DFT results

| Formula | Space group | System | Method | Remark | Result |
|---|---|---|---|---|---|
| RbAuF6 | R-3 | - | SevenNet-0+D3(BJ) (machine-learned potential) | - | B0 18 GPa |
| VOs | Pm-3m | - | r2SCAN | - | B0 295 GPa |
| monolayer α-In2Se3 (tetrahedral In down) on a Cr (100) electrode | - | - | r²SCAN+rVV10 | the sheet didn't stay whole | Wad (unrelaxed) 5.50 J/m²; interlayer distance 1.60 angstrom; work function Φ of the contact 4.17 eV; ΔE_vac on adding the sheet 1.02 eV |
| Ca2MgO3 | P-3m1 | - | TASK | - | theoretical direct band gap 6.242 eV |
| titanium monotelluride | I41md | at the lattice parameters of HfTe | PBEsol+DMFT | - | largest long-lived d-shell local moment in the paramagnetic state 0.250 μB; max. instantaneous d moment 1.746 μB; effective mass enhancement 1.338 |
| NbHTe2 | R3m | - | r²SCAN+rVV10 | - | atomic volume 20.6 Å³/atom |
| TiNiGe | P-62m | - | PET-OMat-S (machine-learned potential) | - | C44 97.00 GPa; polycrystalline Poisson's ratio ν (Hill average) 0.300; longitudinal sound velocity vl (polycrystalline) 5.900 km s⁻¹; polycrystalline transverse sound velocity 3.152 km s⁻¹; θD from elastic constants 435.2 K |
| Pd3Hf | Pm-3m | - | r2SCAN | - | B0 199 GPa |